Computed values

With DFT (r2SCAN), we obtain for CaIn4Pb4 in I4/mmm a cell volume of 522.0 Å³, a number of atoms in the cell of 18 and a volume per atom of 29.00 Å³.
With DFT (PBEsol), we obtain for monoclinic strontium zirconium oxide Sr2Zr3O8 in C2/m a unit cell volume of 393.1 Å³ and a number of atoms in the cell of 26.
With HSE06+D3, we obtain for In4SnSe4 in Pa-3 a volume of the conventional unit cell (72 atoms) of 1994 Å³.
Calculations on tetragonal cesium ruthenium arsenide CsRu2As2 in I4/mmm with SevenNet-0 (machine-learned potential) yield a unit cell volume (Z = 2) of 251.0 Å³.
With DFT (r2SCAN), we obtain for trigonal Sr3AuPO2 in P3m1 a unit cell volume of 1666 Å³ and a number of formula units Z of 11.
With r²SCAN+rVV10, we obtain for rhombohedral Zr2AsTe2 in R-3m a volume of the unit cell (hexagonal axes) of 393.9 Å³ and a number of formula units Z of 3.
Calculations on rhombohedral radium nickel bromide RaNiBr6 in R-3m with DFT (PBEsol) yield a unit cell volume (hexagonal axes, 24 atoms) of 672.0 Å³ and a volume per atom of 28.00 Å³.
Calculations on tetragonal erbium sulfide ErS2 in I4/mmm with DFT (r2SCAN) yield a unit cell volume of 230.8 Å³ and a number of atoms in the cell of 12.
Calculations on rhombohedral In3AlPAs3 in R3m with DFT-LDA yield a unit cell volume (hexagonal axes) of 612.0 Å³, a number of formula units Z of 3 and a volume per atom of 25.50 Å³.
Calculations on hexagonal tantalum telluride TaTe2 in P6_3/mmc with DFT-LDA yield a volume of the conventional unit cell (Z = 2) of 149.3 Å³.
With DFT (r2SCAN), we obtain for cubic K4Na12In4GeTe12 in I23 a unit cell volume of 2141 Å³ and a number of formula units Z of 2.
With r²SCAN+U, we obtain for rhombohedral lanthanum copper oxide LaCuO3 in R-3c a conventional cell volume (hexagonal axes) of 346.2 Å³, a number of atoms in the cell of 30 and a volume per atom of 11.54 Å³.
Calculations on γ-VH2 with DFT-LDA yield a conventional cell volume (Z = 4) of 70.80 Å³.
Calculations on orthorhombic iron tin germanide Fe4SnGe7 in Amm2 with DFT (PBEsol) yield a volume of the conventional unit cell of 344.4 Å³ and a number of formula units Z of 2.
Calculations on cubic nickel tin sulfide Ni2SnS4 in Fd-3m with PET-OMat-S (machine-learned potential) yield a cell volume (Z = 8) of 1043 Å³.
With MS1, we obtain for tetragonal Pd-Mg-Al compound Pd2MgAl in P4/mmm a cell volume V of 58.91 Å³ and a number of atoms in the cell of 4.
Calculations on hexagonal close-packed Al with MACE-MPA-0 (machine-learned potential) yield a cell volume of 32.92 Å³, a number of atoms in the cell of 2 and a volume per atom of 16.46 Å³.
Calculations on tetragonal V-Au compound VAu2 in I4/mmm with DFT-LDA (remark: not the ground state) yield a unit-cell volume of 93.13 Å³ and a number of formula units Z of 2.
Calculations on wadsleyite (Mg2SiO4) in Imma with DFT (r2SCAN) yield a volume of the conventional unit cell (Z = 8) of 538.2 Å³.
Calculations on trigonal Al3PAs2 in P3m1 with DFT (PBEsol) yield a conventional cell volume of 133.9 Å³ and a number of formula units Z of 1.
Calculations on tetragonal lead cadmium fluoride PbCdF4 in P4/mmm with optPBE-vdW yield a unit cell volume (Z = 1) of 94.45 Å³.
With r²SCAN+U, we obtain for monoclinic lithium nickel manganese oxide Li4Ni3Mn5O16 in P2/m a volume of the unit cell of 270.8 Å³ and a number of atoms in the cell of 28.
Calculations on tetragonal Cd-Cu compound Cd5Cu in P4/mmm with MACE-MPA-0 (machine-learned potential) yield a unit cell volume of 122.0 Å³, a number of atoms in the cell of 6 and a volume per atom of 20.33 Å³.
With DFT (r2SCAN), we obtain for D03 Ta3W in Fm-3m a unit cell volume of 278.0 Å³ and a number of formula units Z of 4.